Compound & Symmetry & System & Functional & Remark & Result \\
\hline
orthorhombic ZrTaMo$_{2}$S$_{8}$ & No. 25 & (010) biaxial strain, ε = +1% & r²SCAN+rVV10 & - & longest Zr bond length in the first coordination shell 2.603 Å; out-of-plane strain ε$_{⊥}$ for the (010) orientation -0.406 % \\
orthorhombic ZrMnPt$_{2}$ & No. 47 & (001) biaxial strain, ε = -1% & PBEsol & not the ground state & longest Zr bond length in the first coordination shell 2.789 Å; out-of-plane strain ε$_{⊥}$ for the (001) orientation 0.932 % \\